Calculated properties

compound, symmetry, theory, cell volume V (7 atoms) [Å³], volume per atom [Å³]
Ni5InP, P4/mmm, PBEsol, 84.08, 12.01